Crystal  Symmetry  System  Method  Result
FeBr₃  R-3, rhombohedral  at a temperature of 300 K  r2SCAN+U+rVV10  100 × F_cubic/F_harmonic at classical thermal displacements 19; four-phonon percentage of the total scattering rate of heat-carrying phonons 9; percentage contribution of tunneling to thermal conductivity 5
Ga₂Cu₂TeS₃  C2, monoclinic  at a temperature of 300 K  r²SCAN  100 × F_cubic/F_harmonic at classical thermal displacements 21; four-phonon percentage of the total scattering rate of heat-carrying phonons 12; percentage contribution of tunneling to thermal conductivity 1
CuVP₂O₈  P2₁/m, monoclinic  at a temperature of 300 K  r²SCAN  100 × F_cubic/F_harmonic at classical thermal displacements 13; four-phonon percentage of the total scattering rate of heat-carrying phonons 8; percentage contribution of tunneling to thermal conductivity 6
Dy2HfS5  Pnma  at 600 K  r²SCAN  100 × F_cubic/F_harmonic at classical thermal displacements 22; four-phonon percentage of the total scattering rate of heat-carrying phonons 7; percentage contribution of tunneling to thermal conductivity 19
Cs2KAs  P63/mmc  at 300 K  r2SCAN+rVV10  100 × F_cubic/F_harmonic at classical thermal displacements 26; four-phonon percentage of the total scattering rate of heat-carrying phonons 16; percentage contribution of tunneling to thermal conductivity 18
InNi₂SbO₆  R3, rhombohedral  at a temperature of 600 K  r2SCAN+U  100 × F_cubic/F_harmonic at classical thermal displacements 20; four-phonon percentage of the total scattering rate of heat-carrying phonons 7; percentage contribution of tunneling to thermal conductivity 7
NbOBr₃  P-42₁m, tetragonal  at a temperature of 300 K  r2SCAN+rVV10  100 × F_cubic/F_harmonic at classical thermal displacements 18; four-phonon percentage of the total scattering rate of heat-carrying phonons 23; percentage contribution of tunneling to thermal conductivity 5
SnHfCa₂N₄  P2/m, monoclinic  at a temperature of 600 K  r²SCAN  100 × F_cubic/F_harmonic at classical thermal displacements 18; four-phonon percentage of the total scattering rate of heat-carrying phonons 15; percentage contribution of tunneling to thermal conductivity 12
Ba3NiRu2O9  P63/mmc  at 300 K  r2SCAN+U  100 × F_cubic/F_harmonic at classical thermal displacements 17; four-phonon percentage of the total scattering rate of heat-carrying phonons 7; percentage contribution of tunneling to thermal conductivity 9
NASICON-type NaZr₂P₃O₁₂  -  at a temperature of 300 K  r²SCAN  100 × F_cubic/F_harmonic at classical thermal displacements 13
delafossite FeCuO₂  -  at a temperature of 300 K  r2SCAN+U  100 × F_cubic/F_harmonic at classical thermal displacements 19; four-phonon percentage of the total scattering rate of heat-carrying phonons 18; percentage contribution of tunneling to thermal conductivity 1
InCoSr₂O₅  Cmc2₁, orthorhombic  at a temperature of 300 K  r2SCAN+U  100 × F_cubic/F_harmonic at classical thermal displacements 18; four-phonon percentage of the total scattering rate of heat-carrying phonons 12; percentage contribution of tunneling to thermal conductivity 14
Cr₃KSe₃  P6₃/m, hexagonal  at a temperature of 300 K  r²SCAN  100 × F_cubic/F_harmonic at classical thermal displacements 21; four-phonon percentage of the total scattering rate of heat-carrying phonons 15; percentage contribution of tunneling to thermal conductivity 5
InScO₃  P6₃/mmc, hexagonal  at a temperature of 600 K  r²SCAN  100 × F_cubic/F_harmonic at classical thermal displacements 23; four-phonon percentage of the total scattering rate of heat-carrying phonons 9; percentage contribution of tunneling to thermal conductivity 9
BeGeAsP  Cc  at 600 K  r²SCAN  100 × F_cubic/F_harmonic at classical thermal displacements 20; four-phonon percentage of the total scattering rate of heat-carrying phonons 11; percentage contribution of tunneling to thermal conductivity 0.00